{"compound": "orthorhombic URuGe", "space_group": "Pnma", "method": "r2SCAN meta-GGA", "remark": "the crystal is unstable", "energy released on reaction with ice [eV per molecule]": 3.40}